formula  symmetry  method  remark  result
Sr2VO3Cl  Pmmn  r2SCAN+U+rVV10  -  net moment 0.00 μB/formula unit
Co6 Mn1  R$\bar{3}$  DFT (r2SCAN)  -  magnetic moment per formula unit 14.29 μB
NaSbS2  P2/c  DFT-PBE  -  net magnetic moment 0.00 μB per formula unit
ScFeGe2  Pbam  DFT (r2SCAN)  -  net magnetic moment 0.00 μB/formula unit
Te1 Y2  I4/mmm  r2SCAN+rVV10  the magnetic order is undecided  net moment per formula unit 0.00 μB
Ag2 Cl6 Zr1  P$\bar{3}$1m  r2SCAN+rVV10  -  magnetic moment 0.00 μB/formula unit
Fe2Ru3Al  P4/mmm  DFT (r2SCAN)  -  magnetic moment 0.00 μB per formula unit
Zr7N6F2  P-3m1  DFT (r2SCAN)  -  magnetic moment 0.00 μB/formula unit